First-principles data

Within r²SCAN+rVV10, SrLaAgSe3 (P21/m) is found to have an elastic constant (C44) of 24.3 GPa, an elastic constant (C55) of 10.8 GPa, an elastic constant (C66) of 28.3 GPa, an elastic constant (C15) of 13.3 GPa, an elastic constant (C25) of 3.7 GPa and an elastic constant (C35) of 11.2 GPa. Zr4C2O (C2/m) was studied in r²SCAN, where its elastic constant (C11) equals 301 GPa, its elastic constant (C12) equals 102 GPa, its elastic constant (C13) equals 113 GPa, its elastic constant (C22) equals 372 GPa, its elastic constant (C23) equals 73.0 GPa and its elastic constant (C33) equals 332 GPa. Within r²SCAN, Ba5Mg4In4 (I4/m) (remark: elastically unstable) is found to have an elastic constant (C16) of 6.0 GPa. Within r²SCAN+rVV10, Ni2PdTe6 (P-31m) is found to have an elastic constant (C11) of 136 GPa, an elastic constant (C12) of 48.9 GPa, an elastic constant (C13) of 33.6 GPa, an elastic constant (C33) of 60.7 GPa, an elastic constant (C44) of 18.9 GPa and an elastic constant (C15) of 9.0 GPa. Mg5Tl2 (Ibam) was studied in r²SCAN, where its elastic constant (C11) equals 74.2 GPa, its elastic constant (C12) equals 28.9 GPa, its elastic constant (C13) equals 31.7 GPa, its elastic constant (C22) equals 68.2 GPa, its elastic constant (C23) equals 31.2 GPa and its elastic constant (C33) equals 63.8 GPa. Within r²SCAN+rVV10, C12H18N4O6U (P-1) is found to have an elastic constant (C24) of -0.5 GPa, an elastic constant (C25) of 1.7 GPa, an elastic constant (C26) of -0.5 GPa, an elastic constant (C34) of 2.6 GPa, an elastic constant (C35) of 5.7 GPa and an elastic constant (C36) of 0.8 GPa. Within r²SCAN, Ru5ZnAl6 (Immm) is found to have an elastic constant (C11) of 367 GPa, an elastic constant (C12) of 118 GPa, an elastic constant (C13) of 110 GPa, an elastic constant (C22) of 303 GPa, an elastic constant (C23) of 152 GPa and an elastic constant (C33) of 351 GPa. Within r²SCAN, V5Pd4Pt (P4/mmm) is found to have an elastic constant (C11) of 327 GPa, an elastic constant (C12) of 22.3 GPa, an elastic constant (C13) of 140 GPa, an elastic constant (C33) of 306 GPa, an elastic constant (C44) of 120 GPa and an elastic constant (C66) of 28.0 GPa. MnCrSe4 (P2/m) was studied in r²SCAN+rVV10, where its elastic constant (C46) equals -6.2 GPa. Within r²SCAN+rVV10, Bi2GeSe4 (R3m) is found to have an elastic constant (C11) of 85.6 GPa, an elastic constant (C12) of 26.6 GPa, an elastic constant (C13) of 20.7 GPa, an elastic constant (C33) of 36.7 GPa, an elastic constant (C44) of 23.0 GPa and an elastic constant (C14) of 11.4 GPa. Ti2MoNi (Fm-3m) was studied in r²SCAN, where its elastic constant (C11) equals 316 GPa, its elastic constant (C12) equals 111 GPa and its elastic constant (C44) equals 72.6 GPa. VO(SO4)·6H2O (P-1) was studied in r²SCAN+U+rVV10, where its elastic constant (C11) equals 55.4 GPa, its elastic constant (C12) equals 33.1 GPa, its elastic constant (C13) equals 23.7 GPa, its elastic constant (C22) equals 59.7 GPa, its elastic constant (C23) equals 15.4 GPa and its elastic constant (C33) equals 34.1 GPa. ZnAsF5 (C2/c) was studied in r²SCAN, where its elastic constant (C11) equals 47.5 GPa, its elastic constant (C12) equals 15.4 GPa, its elastic constant (C13) equals 18.9 GPa, its elastic constant (C22) equals 41.5 GPa, its elastic constant (C23) equals 14.2 GPa and its elastic constant (C33) equals 79.3 GPa. Within r²SCAN, Sc4NiPd2Ag (R-3m) is found to have an elastic constant (C11) of 162 GPa, an elastic constant (C12) of 87.6 GPa, an elastic constant (C13) of 82.7 GPa, an elastic constant (C33) of 162 GPa, an elastic constant (C44) of 34.0 GPa and an elastic constant (C14) of -1.5 GPa. Y3Rh4In (R-3m) was studied in r²SCAN, where its elastic constant (C11) equals 183 GPa, its elastic constant (C12) equals 99.5 GPa, its elastic constant (C13) equals 95.4 GPa, its elastic constant (C33) equals 188 GPa, its elastic constant (C44) equals 38.3 GPa and its elastic constant (C14) equals -5.6 GPa. SrCuScSe2S (Cmcm) was studied in r²SCAN, where its elastic constant (C11) equals 134 GPa, its elastic constant (C12) equals 36.5 GPa, its elastic constant (C13) equals 30.1 GPa, its elastic constant (C22) equals 98.3 GPa, its elastic constant (C23) equals 37.8 GPa and its elastic constant (C33) equals 126 GPa. Within r²SCAN, V4Co5 (I4/mmm) is found to have an elastic constant (C11) of 331 GPa, an elastic constant (C12) of 130 GPa, an elastic constant (C13) of 163 GPa, an elastic constant (C33) of 191 GPa, an elastic constant (C44) of 128 GPa and an elastic constant (C66) of 63.1 GPa. Within r²SCAN+rVV10, paraelectric thiourea (CH4N2S) is found to have an elastic constant (C11) of 17.9 GPa, an elastic constant (C12) of 3.7 GPa, an elastic constant (C13) of 10.9 GPa, an elastic constant (C22) of 30.3 GPa, an elastic constant (C23) of 3.6 GPa and an elastic constant (C33) of 29.6 GPa. Ti3TaNb (C2/m) was studied in r²SCAN, where its elastic constant (C44) equals 39.0 GPa, its elastic constant (C55) equals 37.5 GPa, its elastic constant (C66) equals 55.1 GPa, its elastic constant (C15) equals 1.1 GPa, its elastic constant (C25) equals 16.3 GPa and its elastic constant (C35) equals 3.9 GPa. Within r²SCAN, ZrBe13 (Fm-3c) is found to have an elastic constant (C11) of 338 GPa, an elastic constant (C12) of 21.7 GPa and an elastic constant (C44) of 130 GPa. Within r²SCAN, Ta3O8 (Pmma) is found to have an elastic constant (C44) of 51.1 GPa, an elastic constant (C55) of 76.7 GPa and an elastic constant (C66) of 48.2 GPa. NbFe3Al2 (C2/m) was studied in r²SCAN, where its elastic constant (C46) equals 34.9 GPa. Within r²SCAN and HSE06, ordered Sr0.5Ca1.5CuO3 (Cm) is found to have an elastic constant (C46) of 14.4 GPa. ordered YGa0.5Al1.5 (Pmm2) was studied in r²SCAN, where its elastic constant (C11) equals 82.3 GPa, its elastic constant (C12) equals 54.3 GPa, its elastic constant (C13) equals 54.3 GPa, its elastic constant (C22) equals 183 GPa, its elastic constant (C23) equals 36.8 GPa and its elastic constant (C33) equals 183 GPa. Within r²SCAN, Rh4GaGe3 (R3) is found to have an elastic constant (C11) of 240 GPa, an elastic constant (C12) of 113 GPa, an elastic constant (C13) of 95.4 GPa, an elastic constant (C33) of 224 GPa, an elastic constant (C44) of 54.1 GPa and an elastic constant (C14) of -13.9 GPa. Within r²SCAN, β-CuB4O7 is found to have an elastic constant (C44) of 162 GPa, an elastic constant (C55) of 149 GPa and an elastic constant (C66) of 120 GPa. rock-salt RuH was studied in r²SCAN, where its elastic constant (C11) equals 526 GPa, its elastic constant (C12) equals 183 GPa and its elastic constant (C44) equals 183 GPa. Within r²SCAN, Hf9Mo4S (P63/mmc) is found to have an elastic constant (C11) of 163 GPa, an elastic constant (C12) of 137 GPa, an elastic constant (C13) of 104 GPa, an elastic constant (C33) of 254 GPa and an elastic constant (C44) of 62.4 GPa. Within r²SCAN+rVV10, BaScTe2 (R-3m) is found to have an elastic constant (C11) of 78.6 GPa, an elastic constant (C12) of 23.4 GPa, an elastic constant (C13) of 38.6 GPa, an elastic constant (C33) of 80.5 GPa, an elastic constant (C44) of 42.2 GPa and an elastic constant (C14) of 16.8 GPa. Within r²SCAN+rVV10, ZnMnIn4S8 (Cm) is found to have an elastic constant (C11) of 59.0 GPa, an elastic constant (C12) of 22.5 GPa, an elastic constant (C13) of 23.9 GPa, an elastic constant (C22) of 97.9 GPa, an elastic constant (C23) of 43.3 GPa and an elastic constant (C33) of 94.7 GPa. Within r²SCAN+rVV10, NaTc12Br25 (P-1) is found to have an elastic constant (C24) of 1.3 GPa, an elastic constant (C25) of 1.0 GPa, an elastic constant (C26) of 0.6 GPa, an elastic constant (C34) of 0.1 GPa, an elastic constant (C35) of 1.7 GPa and an elastic constant (C36) of -0.6 GPa. LiMgPdSn (F-43m) was studied in r²SCAN, where its elastic constant (C11) equals 108 GPa, its elastic constant (C12) equals 70.5 GPa and its elastic constant (C44) equals 68.6 GPa.